{"formula": "orthorhombic Li₂NiO₂", "case": "at T = 300 K", "xc": "r²SCAN+U", "median mean free path Λ of thermal energy carriers [nm]": 49, "median heat-carrier speed [km s⁻¹]": 4.6, "median relaxation time τ of the heat carriers [ps]": 9.9}
{"formula": "Ba3GeO", "sg": "Pnma", "xc": "r²SCAN+rVV10", "germanium electric field gradient (V_zz) [×10²¹ V/m²]": 2.46, "Ge-site field-gradient asymmetry parameter": 0.97, "magnitude of the Ge quadrupole coupling constant [MHz]": 11.7, "max. NQR freq. (Ge) [MHz]": 1.79, "oxygen electric field gradient (V_zz) [×10²¹ V/m²]": -0.22, "O-site field-gradient asymmetry parameter": 0.95}
{"formula": "PtCu₅Au₂", "sg": "I4/mmm", "xc": "r2SCAN", "C11 [GPa]": 228, "C12 [GPa]": 148, "C13 [GPa]": 152, "C33 [GPa]": 195, "C44 [GPa]": 69.5, "C66 [GPa]": 74.7}
{"formula": "LiTa3O8", "sg": "C2/c", "case": "Ta on Li's site", "xc": "r²SCAN with HSE06 band edges", "remark": "further charges may be stable", "trap level E_t − E_v (+4/+3) [eV]": 4.10, "trap depth E_c − E_t (+4/+3) [eV]": 0.84, "trap level E_t − E_v (+3/+2) [eV]": 4.19, "trap depth E_c − E_t (+3/+2) [eV]": 0.75}
{"formula": "BaNp(PO₄)₂", "sg": "C2/c", "xc": "r²SCAN and HSE06", "static dielectric constant ε_0": 13.4}
{"formula": "Ti₃MoCo₂Si₂Ge", "sg": "Amm2", "xc": "MACE-MPA-0 (machine-learned potential)", "mean atomic volume [Å^3/atom]": 13.9}
{"formula": "Ac₂C₂I", "sg": "C2/c", "xc": "r²SCAN+rVV10", "N(E_F) [per eV per atom]": 0.34}
{"formula": "K₃CdCl₅", "sg": "I4/mcm", "xc": "r²SCAN+rVV10", "effective mass of conduction electrons within the a–b plane [m0]": 0.58, "effective mass of electrons along the crystallographic c axis [m0]": 0.56}